Simulation summary

r2SCAN meta-GGA gives rhombohedral KCu(CO3)2 (R-3) a mn* parallel to the (001) plane of 11 m_0.
r2SCAN+D3(BJ) predicts that trigonal VTiS3Se (P3m1) (remark: without LO-TO splitting) has a highest Γ-point phonon frequency of 409 cm-1.